First-principles data

With r2SCAN+SOC, we obtain for SrBr3 [P-1] a conventional cell volume of 288.5 Å³ and a number of atoms in the cell of 8.
Calculations on Hg2STe [P3m1] with WC yield a conventional cell volume (4 atoms) of 120.1 Å³.
Calculations on TaV2N [C2/m] with DFT-r2SCAN yield a conventional cell volume (Z = 2) of 99.01 Å³.
With r2SCAN+rVV10, we obtain for CsPaPo3 [Pm-3m] a conventional cell volume (5 atoms) of 221.9 Å³.